DFT results

At the r²SCAN level, the (1-10) surface of Mn2Al13 (P-1) shows a surface energy of 1.2 J/m².

According to r2SCAN+U, the (010) surface of SrCaMn2O6 (Pmc21) (ending in 2 O over O) has a surface energy of 1.3 J/m².